Calculated properties

* Ir4Zn (space group I4/m): DFT-r2SCAN interband contribution to ε_2 at 3 eV 21, interband contribution to ε_2 at 5 eV 7.2
* Al(IO3)3 (space group P6_3): DFT-r2SCAN ΔH_f -0.86 eV atom⁻¹
* scandium chromium niobium oxide (ScCrNbO6) (space group P-31c): r2SCAN+U electric field gradient V_zz at Sc -0.26 ×10²¹ V/m², η of the EFG at Sc 0.00, abs(C_Q) for Sc 1.39 MHz, highest Sc NQR frequency 0.298 MHz, electric field gradient V_zz at Cr 8.91 ×10²¹ V/m², η of the EFG at Cr 0.00
* LaNiBi (space group F-43m), +2.4% shear strain between [001] and [110]: DFT-HSE06 minimum optical phonon frequency ω_min at the Γ point (imaginary modes negative) 108.2 cm⁻¹
* NiSi2B29As31 (space group Cm): DFT-r2SCAN ΔH_f -0.07 eV atom⁻¹
* Zn6SSe2Te3 (space group P3m1): DFT-PBEsol ΔH_f -0.51 eV atom⁻¹
* titanium nitride (TiN3) (space group P4/mmm): DFT-r2SCAN theoretical density 3.34 g/cm³, E_compound − E_competing phases 246 meV/atom, cohesion energy 5.52 eV atom⁻¹, N(E_F) 0.38 per eV per atom
* BaMo6Te8 (space group R-3): r2SCAN+rVV10 worst-axis resistivity scaling figure of merit ρ_0 × λ 114 ×10⁻¹⁶ Ω m²
* barium iron titanium oxide (Ba2Fe2Ti4O13) (space group C2/m): r2SCAN+U mean force-constant self-term for Ba 92 N/m, mean force-constant self-term for Fe 254 N/m, mean force-constant self-term for Ti 368 N/m, mean force-constant self-term for O 196 N/m
* ThSi2-type USi2 (100) surface, 5.8 Å thick layer: DFT-r2SCAN workfunction 3.63 eV [experiment: USi2 (phase not stated): work function = 3 eV (thermionic emission)]
* K3Sr2SbO6 (space group C2/m): DFT-r2SCAN hole effective mass m_h* at 3° from [100] 3.1 m₀, hole effective mass along b 3.8 m₀, hole effective mass m_h* at 3° from the (001) normal 18 m₀
* cesium potassium lanthanum chloride (Cs2KLaCl6) (space group P2_1/c): r2SCAN+rVV10 average Bader charge of Cs 0.88 e, average Bader charge of K 0.85 e, average Bader charge of La 2.11 e, average Bader charge of Cl -0.79 e
* ScPd5 intermetallic (space group P-62m): DFT-r2SCAN shear modulus 51.4 GPa, Young's modulus of elasticity 140 GPa, lateral contraction ratio ν 0.36, theoretical density 10.3 g/cm³, bulk modulus (K) 166 GPa, A_U 0.26
* Ba2MgGa2As4 (space group C2/m): r2SCAN+rVV10 shifted to the HSE06 gap RI at 589 nm (3° from the c axis) 3.75, refractive index for 589 nm light polarised parallel to the b-axis 3.75, 589 nm index of refraction with vibration direction approximately normal to (100) 4.19
* lanthanum manganese boride (LaMn2B2) (space group Fmmm): BLYP near-Fermi-level density of states (DOS, window half-width ≈ 0.4 eV) 0.738 states/eV per atom, spin polarisation near the Fermi level -8.23 %, maximum local spin moment 1.613 Bohr magnetons
* Zr2ZnGa9 (space group P4/mmm): DFT-r2SCAN mean Zr Bader volume 15.0 Å³, mean Zn Bader volume 14.8 Å³, mean Ga Bader volume 17.8 Å³
* Nb2Ru3Sn2 intermetallic (space group R3m): r2SCAN shifted to the HSE06 gap n_o(589 nm) 6.28, refractive index n_c at 589 nm 5.96
* BaWO3(SeO3) (space group P2_1/c): DFT-r2SCAN energy above the hull (EAH) 0.0 meV/atom, cohesion energy 5.47 eV atom⁻¹, theoretical density 6.14 g/cm³, DFT+SOC formation energy -2.171 eV atom⁻¹
* Ca2Rh5GeSi2 (space group P4/mbm): DFT-r2SCAN density of electronic states at ε_F 0.23 per eV per atom
* Pb3(BO3)2 (space group C2/m): r2SCAN+rVV10 ΔH_f -1.92 eV atom⁻¹
* Ga3O3N (space group Pm): r2SCAN shifted to the HSE06 gap calculated absorption edge offset above E_g 0.62 eV, absorption threshold for vertical transitions at α = 10 μm⁻¹ 4.71 eV, direct-transition absorption coefficient α(589 nm) 0.00 per μm, ideal solar cell efficiency for a 0.5 μm thick absorber with direct absorption only 3.0 %
* CsNa2Cl3·2H2O (space group C2/c), holes in the valence band: HSE06 + SOC absolute Seebeck coefficient S(T = 900 K) at doping level N = 1e+18 cm⁻³ 779 uV/K, absolute Seebeck coefficient S(T = 900 K) at doping level N = 1e+19 cm⁻³ 580 uV/K, absolute Seebeck coefficient S(T = 900 K) at doping level N = 1e+20 cm⁻³ 382 uV/K, absolute Seebeck coefficient S(T = 900 K) at doping level N = 1e+21 cm⁻³ 178 uV/K
* hafnium zirconium oxide (HfZrO4) (space group I-4m2), -1.5% (001) biaxial strain: DFT-PBEsol minimum optical phonon frequency ω_min at the Γ point (imaginary modes negative) 109.3 cm⁻¹, mean phonon thermal conductivity κ_ph at a temperature of 300 K 8.360 W/(m K), lattice thermal conductivity perpendicular to the c axis at 300 K 10.47 W/(m K), c-axis lattice thermal conductivity at 300 K 4.136 W/(m K), orientation-averaged phonon thermal conductivity at 300 K for isotopically pure material 8.395 W/(m K)
* indium aluminum phosphide (In2Al3P5) (space group C2): DFT-HSE06 calculated electronic band gap 2.35 eV